Calculated properties

| Crystal | Space group | System | Theory | Remark | Result |
|---|---|---|---|---|---|
| TiWAl | #107 | - | PBEsol | - | volume per atom 15.6 Å3/atom |
| Cu$_2$ZrSeS$_2$ | #12 | free carriers (electrons) | r2SCAN+SOC | The undoped crystal's own electrons and holes change the coefficient by 10 μV/K or more up to 10¹⁸ per cm³ at 600 K and up to 10¹⁹ at 900 K, and the second set's often at heavier doping and lower temperature too. Those values hang on the gap, and on giving electrons and holes the same relaxation time. r2SCAN usually makes a gap too narrow. HSE06 gives these bands a gap of 1.23 eV | absolute Seebeck coefficient S(T = 900 K) at doping level N = 1e+18 cm⁻³ -170 μV K⁻¹; absolute Seebeck coefficient S(T = 900 K) at doping level N = 1e+19 cm⁻³ -400 μV K⁻¹; absolute Seebeck coefficient S(T = 900 K) at doping level N = 1e+20 cm⁻³ -250 μV K⁻¹; absolute Seebeck coefficient S(T = 900 K) at doping level N = 1e+21 cm⁻³ -65 μV K⁻¹ |
| Au3P11 | Cm | - | r2SCAN shifted to the HSE06 gap | - | long-wavelength refractive index 3.61; electronic contribution to the dielectric constant 13.0; n(589 nm) 4.83; long-wavelength birefringence 0.078; Δn at 589 nm 0.327; photon energy at which the direct absorption coefficient reaches 1 μm⁻¹ 1.74 eV |
| RbBiS$_2$ | #166 | - | r2SCAN+rVV10 | - | rms displacement of Rb along c at 298 K 0.119 Å; Rb RMS displacement ⊥ c at 298 K 0.136 Å; rms displacement of Bi along c at 298 K 0.116 Å; Bi RMS displacement ⊥ c at 298 K 0.112 Å; rms displacement of S along c at 298 K 0.104 Å; S RMS displacement ⊥ c at 298 K 0.114 Å |
| Sr$_2$Cu$_2$Zn | #71 | (100) facet, 4.2-Å-thick slab | r2SCAN+SOC | doubtful | WF 2.45 eV |
| Li$_4$PdSbO$_6$ | #5 | - | r²SCAN | - | computed direct band gap 0.79 eV; computed electronic band gap E$_g$ with SOC included 0.69 eV |
| La2GaN3 | C2/c | (001) surface, ending in N over La | r²SCAN | - | specific surface energy 1.37 J m-2 |
| ZrVS$_4$ | #12 | - | r2SCAN+rVV10 | - | worst-axis ρ$_{0λ}$ 459 ×10⁻¹⁶ Ω m²; charge-current spin polarization P$_j$ 100 % |
| magnesium oxide | #225 | pair made of a nitrogen atom occupying an oxygen lattice site and an aluminum atom occupying a magnesium lattice site | HSE06 | Al_Mg–N_O(+4) may not be converged | net magnetic moment of the defect with charge +4 0 Bohr magnetons |
| Cs$_4$Mg$_2$Cd$_2$As$_3$P | #42 | - | HSE06 | - | E$_{mix}$ (ref. Cs$_2$MgCdP$_2$ and Cs$_2$MgCdAs$_2$, both P$\bar{4}$m2) 1.627 meV/atom |
| TaNbW | #42 | - | r²SCAN | - | absorptive part of the interband relative permittivity at 0.5 eV 58; absorptive part of the interband relative permittivity at 0.75 eV 30; absorptive part of the interband relative permittivity at 1 eV 20; absorptive part of the interband relative permittivity at 1.25 eV 17; absorptive part of the interband relative permittivity at 1.5 eV 17; absorptive part of the interband relative permittivity at 2 eV 20 |
| tetragonal aluminum sulfide | - | 300 K | r²SCAN | - | median mean free path of heat-carrying phonons 70 nm; median group velocity of heat-carrying phonons 4.1 km s⁻¹; median phonon lifetime (heat-carrying modes) 14 ps |
| Li$_6$Ho(BO$_3$)$_3$ | #14 | antisite lithium on the holmium sublattice, growth conditions giving the lowest defect formation energy | r2SCAN with HSE06 band edges | further charges may be stable | defect formation energy at the valence band maximum (q = -1) 4.29 eV; defect formation energy at the valence band maximum (q = -2) 6.89 eV |
| La$_8$Sb$_5$Se | #82 | - | r2SCAN+rVV10 | - | elastic tensor component C$_{11}$ 118 GPa; elastic tensor component C$_{12}$ 41.4 GPa; elastic tensor component C$_{13}$ 30.0 GPa; elastic tensor component C$_{33}$ 106 GPa; elastic tensor component C$_{44}$ 23.1 GPa; elastic tensor component C$_{66}$ 25.6 GPa |
| lithium metagermanate | #36 | interstitial hydrogen atom, growth conditions giving the lowest defect formation energy | r2SCAN with HSE06 band edges | - | formation energy with the Fermi level at midgap 0.71 eV |
| Ba$_2$AuIn$_3$Ga$_4$ | #115 | - | r²SCAN | - | calculated density 7.18 g/cm³ |
| CoAlSi | #41 | - | r²SCAN | - | calculated density 4.81 g/cm³; energy above the convex hull of competing phases 49 meV/atom; cohesive energy E$_c$ 4.70 eV per atom; DOS at E$_F$ 0.01 per eV per atom |
| C10H15N3O8 | P1 | at 4 GPa | HSE06+D3 | doubtful | directionally averaged hole effective mass (harmonic mean) 4.178 m0 |
| Ba$_2$Sc$_3$Sn$_4$ | #14 | - | r²SCAN | - | Ba 5d PDOS at E$_F$ (states/eV/Ba atom) 0.15; Sc 3d PDOS at E$_F$ (states/eV/Sc atom) 0.38; Sn 5s PDOS at E$_F$ (states/eV/Sn atom) 0.007; Sn 5p PDOS at E$_F$ (states/eV/Sn atom) 0.10 |
| Zr$_2$Te$_3$ | #12 | - | r2SCAN+rVV10 | - | mean Bader effective charge Q$_B$ of Zr 1.62 e; mean Bader effective charge Q$_B$ of Te -1.08 e |
| Cu$_3$In | #139 | - | r²SCAN | - | n(Cu 3d) per atom summed over filled states 9.8; band center ε_3d − E$_F$ of occupied Cu states -3.25 eV; n(In 5s) per atom summed over filled states 1.3; band center ε_5s − E$_F$ of occupied In states -6.60 eV; n(In 5p) per atom summed over filled states 2.8; band center ε_5p − E$_F$ of occupied In states -3.78 eV |
| CdZrSi$_2$O$_7$ | #5 | ε_[100] = -1.5%, uniaxial | BEEF-vdW | - | electron effective mass m* 0.60 m0 |
| gadolinium tetraboride | #127 | - | r²SCAN | - | worst-axis ρ$_{0λ}$ 55.8 ×10⁻¹⁶ Ω m² |
| SRO | #63 | - | HSE06 | - | computed direct band gap 1.96 eV |
| Rb$_2$Mn$_3$Se$_4$ | #72 | 300 K | r2SCAN+rVV10 | - | lattice contribution to the thermal conductivity along a within one grain of size 100 nm 1.4 W/m-K; single-grain lattice thermal conductivity κ$_l$ (b axis, 100 nm grain) 1.3 W/m-K; intragranular κ$_{lat}$ along the c axis (grain size 100 nm) 0.82 W/m-K |
| tellurium | #148 | 300 K | r2SCAN+rVV10 | - | median v$_g$ (heat carriers, highest-κ direction) 0.97 km s⁻¹; median lifetime of heat-carrying phonons along the direction of highest thermal conductivity 7.6 ps |
| Fe$_8$Al$_2$Si | #12 | neutral silicon vacancy, Si-rich limit | r²SCAN | ends as Fe on Si's site beside a vacancy of Fe | defect formation enthalpy ΔH$_f$ 2.01 eV |
| kesterite MgCu$_2$SnSe$_4$ | - | sheared by +4.5% between the [110] and [001] axes | HSE06 | - | computed direct gap E$_g$,dir 0.885 eV |
| MgP | #136 | - | r²SCAN | - | in-plane electron effective mass m*$_{ab}$ 0.32 m0; electron m* (∥ c) 0.35 m0 |
| Sb$_3$AlN$_2$As$_2$ | #156 | - | HSE06 | - | lowest ω$_{opt}$(Γ) (< 0 if imaginary) 13.04 cm-1 |
| TiVSi | #129 | ε_[100] = +2%, uniaxial | LDA | - | DOS within ~0.2 eV of E$_F$ 0.505 states/eV per atom; E$_{strain}$ -0.221 meV/atom; σ (uniaxial, tension positive) -0.367 GPa |
| Ag3Sc(PO4)2 | C2/m | - | r²SCAN | - | m$_e$* at 5° from [10$\bar{1}$] 0.51 m0; m$_e$* at 6° from [101] 0.63 m0; electron effective mass m$_e$* along the b direction 0.83 m0 |